Simulation summary

Q: What does r2SCAN meta-GGA give for FeRu₄Ir₃ in Pmn2₁?
A: The energy above hull is 39 meV/atom, the cohesive energy is 6.46 eV/atom, the states at Fermi level is 0.76 per eV per atom, the unenhanced Sommerfeld coefficient is 14.32 mJ/(mol K²), the density is 15.81 g/cm³ and the formation energy with spin-orbit coupling is -0.059 eV/atom.

Task: estimate the r2SCAN meta-GGA result for Hf₂ZrC₃ in Pnma.
Answer: energy above hull 4 meV/atom, cohesive energy 7.93 eV/atom, states at Fermi level 0.12 per eV per atom, unenhanced Sommerfeld coefficient 1.62 mJ/(mol K²), density 10.56 g/cm³ and formation energy with spin-orbit coupling -1.054 eV/atom